Computed values

At the r²SCAN+rVV10 level, the (110) surface of chalcopyrite LiInSe2 [I-42d] shows a VBM depth below vacuum of 6.22 eV.

At the r2SCAN level, tetragonal Al3 Ga1 Sr2 Zn4 [P-4m2] (remark: metallic, and in good metals electrons carry most of the heat) shows a Pugh ratio (K/G) of 1.66, a longitudinal sound velocity v_L of 4.71 km/s, a shear-wave speed c_s of 2.72 km/s, a mean sound velocity v_m of 3.02 km/s, a Debye temperature θ_D of 328 K and a minimum lattice thermal conductivity κ_min of 0.75 W m-1 K-1.

At the r²SCAN+U ΔSCF, scaled to measurement level, orthorhombic CaHfO3 [Pnma] shows an estimated position of the lowest-energy 4f–5d absorption of trivalent cerium of 3.83 eV.

According to r²SCAN+rVV10 with HSE06 band edges, In vacancy in AgInTe2 [I-42d] (in the growth that favours it most) (remark: further charges may be stable) has a ΔE_f(q = +1) with the Fermi energy at the VBM of 2.23 eV, a ΔE_f(q = 0) with the Fermi energy at the VBM of 2.10 eV, a ΔE_f(q = -1) with the Fermi energy at the VBM of 2.13 eV, a ΔE_f(q = -2) with the Fermi energy at the VBM of 2.81 eV and a ΔE_f(q = -3) with the Fermi energy at the VBM of 3.43 eV.

According to r2SCAN, YSc2Pd2 [P4/mbm] has a ρλ product along the least favorable axis of 28.8 ×10⁻¹⁶ Ω m².

At the r2SCAN level, cubic Al13 Cr4 Si4 [F-43m] shows a G of 80.5 GPa, a Young's modulus E of 198 GPa, a Poisson's ratio ν of 0.23, a ρ of 3.50 g/cc, a B of 121 GPa and a universal anisotropy index A^U of 0.06. In experiments on it, the density is 3.405 g/cm³ (α-(AlCrSi), cubic).

According to PBEsol, cubic Nb1 Ru2 Zn1 [Fm-3m] has an E_f of -0.24 eV atom⁻¹.

At the r²SCAN+rVV10 level, a tetragonal titanium trialuminide (001)/orthorhombic InSbS3 (001) stack, lattice match 2 (remark: this method failed a lab check: work of separation) shows a work of separation of 1.93 J/m².